Within r2SCAN+rVV10, Ir₃Si₄(100) [Pnma] grown on BaB₂Se₆(001) [Cmce] (remark: this method failed a lab check: work of separation) is found to have a work of separation of 1.14 J/m². Ti₂Fe₂Co₂GaAl (P-4m2) was studied in r2SCAN, where its net moment equals 0.00 μB/atom. MgThN2 (Pmmn) was studied in rVV10+SOC, where its elastic Debye temperature equals 353.1 K. Within TM, Hg substituting for Al in WAl12 (Im-3) (1 in 24) (remark: doubtful: it includes the strain energy of another functional's geometry) is found to have a substitution energy of 0.78 eV. BaCdS₂ (Pnma) was studied in PBEsol, with HSE06's band energies, where its acoustic phonons' share of the electrons' resistance, to the nearest 5% equals 0.00 %, its momentum relaxation time of electrons equals 10 fs, its electron mobility from full matrix elements, along the best axis equals 67 cm²/(V s), its size of the Seebeck coefficient with 10¹⁸ electrons per cm³, by that model equals 330 μV/K, its electrons' density-of-states mass on HSE06's bands equals 0.32 mₑ and its weighted electron mobility, the mobility times the density-of-states mass to the power 3/2 equals 10 cm²/(V s). Within HISS, K₂Li₂SeTe (P4mm) (+1.2% [110] uniaxial strain) is found to have a lowest optical phonon at the zone centre (negative if imaginary) of 80.30 cm⁻¹. Within r2SCAN+rVV10, Mn₂VS₃ (Pbcm) is found to have a largest atomic moment of 4.20 μB, a magnetisation of 0.00 T and a lead of parallel spins over the best other order of -244 meV per magnetic atom. Within r2SCAN, Ta₂Co₂GaSb (I-42d) (T = 300 K) is found to have a lattice thermal conductivity within one 100 nm grain (a) of 8.9 W/(m K), a lattice thermal conductivity within one 100 nm grain (b) of 8.9 W/(m K) and a lattice thermal conductivity within one 100 nm grain (c) of 7.3 W/(m K). Within Boltzmann equation in r2SCAN, with Cr's mass set to 27, YCrO3 (Pnma) (temperature: 300, mass of: Cr, mass: 27.0) (remark: without scattering by spins) is found to have a mean lattice thermal conductivity at 300 K by the Boltzmann equation in r2SCAN, with one element's mass changed of 10.01 W/(m K), a lattice thermal conductivity in its best direction at 300 K by the Boltzmann equation in r2SCAN, with one element's mass changed of 10.11 W/(m K), a lattice thermal conductivity in its worst direction at 300 K by the Boltzmann equation in r2SCAN, with one element's mass changed of 9.91 W/(m K), a ratio of the best direction's lattice thermal conductivity to the worst's at 300 K by the Boltzmann equation in r2SCAN, with one element's mass changed of 1.02, a mean lattice thermal conductivity with one isotope of each element at 300 K by the Boltzmann equation in r2SCAN, with one element's mass changed of 10.04 W/(m K) and a lattice thermal conductivity along a at 300 K by the Boltzmann equation in r2SCAN, with one element's mass changed of 9.99 W/(m K). Within r2SCAN, BiMg2InO6 (R3) (at 300 K) is found to have a median free path (heat carriers) of 80 nm, a median speed (heat carriers) of 3.2 km/s and a median lifetime (heat carriers) of 23 ps. CaRu2Sb2 (I4/mmm) was studied in r2SCAN (remark: without LO-TO splitting), where its top optical phonon equals 253 cm-1. Within BEEF-vdW, Sc₄InAl (P-6m2) is found to have a density of states within about 0.2 eV of the Fermi level of 1.392 states/eV per atom, a shear modulus (Hill average) of 41.73 GPa, a Young's modulus (Hill average) of 103.9 GPa, an elastic constant C11 of 126.9 GPa, an elastic constant C12 of 59.24 GPa and an elastic constant C13 of 26.86 GPa. Within r2SCAN+U and HSE06, Ga₂Cr₄O₉ (P-3c1) is found to have a strongest infrared line of 526 cm-1, a strongest infrared line's intensity of 5027 km/mol, a total infrared intensity of 11684 km/mol and a highest polar longitudinal frequency of 738 cm-1. LaCo2Ga2 (Fmmm) was studied in r2SCAN, where its states at the Fermi level equals 0.43 per eV per atom. NiVSe₃ (Ama2) was studied in HSE06, where its calculated band gap equals 0.00 eV. Within PBEsol, AgCdPO₄ (I-4) (cell parameters taken from NaCdPO₄) is found to have a lowest optical phonon at the zone centre (negative if imaginary) of 53.49 cm⁻¹, a mean electronic relative permittivity of 3.273, a long-wavelength refractive index (mean over directions) of 1.809 and a birefringence (extraordinary less ordinary index) of -0.027. Within r2SCAN, Ca₅Ag₆In (Immm) is found to have a colour CIELAB (L*) of 87, a colour CIELAB (a*) of 0.00, a colour CIELAB (b*) of 5 and a colour CIELAB (C*) of 5. Within r2SCAN+rVV10 with HSE06 band edges, Sr₂TiO₄(001) [I4/mmm]/SrTiO₃(100) [Pm-3m] is found to have a valence offset (film less substrate) of -0.526 eV and a conduction offset (film less substrate) of -0.327 eV. Cu₂RhCo₄Ni (P4/mmm) was studied in MACE-MPA-0 (machine-learned potential), where its energy of formation equals 0.11 eV/atom. Within r2SCAN+rVV10, Cu2BeSiTe4 (I-42m) is found to have a rms displacement at 298 K (Te, c) of 0.092 Å and a rms displacement at 298 K (Te, perpendicular to c) of 0.096 Å. A (11-20)-oriented surface of ScInS₂ (P6₃/mmc) (film thickness 3.7 Å) was studied in HSEsol (remark: doubtful: it includes the strain energy of another functional's geometry), where its surface energy equals 0.50 J/m2. Hᵢ in La₃Cu₃Bi₄ (I-43d) (defect formation energy minimized over growth conditions) was studied in r2SCAN+rVV10 with HSE06 band edges (remark: further charges may be stable), where its formation energy with Fermi level in mid gap equals 1.29 eV. Ba₂VF₆ (P2₁/c) was studied in r2SCAN+U, where its elastic constant (C44) equals 24.5 GPa, its elastic constant (C55) equals 17.6 GPa, its elastic constant (C66) equals 24.7 GPa, its elastic constant (C15) equals 5.3 GPa, its elastic constant (C25) equals -0.8 GPa and its elastic constant (C35) equals 11.8 GPa. Within r2SCAN, a (10-1)-oriented surface of scandium(III) selenide (C2/c) (terminated by Sc₂Se₃ over Sc₂Se₃) is found to have a filled surface states above valence top of 0.11 eV and a tensile surface stress averaged over directions of 1.4 N/m.